derived from AMSET without the carriers' screening of phonons (r2SCAN's bands fitted to HSE06's, with spin-orbit coupling), and from the phonons' Boltzmann equation (r2SCAN) gives SrIn<sub>2</sub>N<sub>2</sub> [No. 166] a p-type zT_max at 300 K using the computed κ<sub>lat</sub> of 0.0183.